With r2SCAN+rVV10, we obtain for Hf4Zr6Ir9AuGe2Sb8 in #8 an E_form of -0.99 eV atom⁻¹.